Calculated properties

We ran DFT-r2SCAN on intermetallic Nb2Co3Zn (P63/mmc) and found that its heat of formation is -0.10 eV per atom.
When FeSO3·3H2O (P21/c) is calculated with r2SCAN+U+rVV10, the electron DOS effective mass is 24 m_e, the NC (300 K) is 3e+21 per cm³, the E(next same-spin CB) − E(lowest CB) is 0.05 eV, the hole density-of-states effective mass is 18 m_e, the Nv at 300 K is 2e+21 per cm³ and the energy separation to the next valence band of the same spin is 0.13 eV.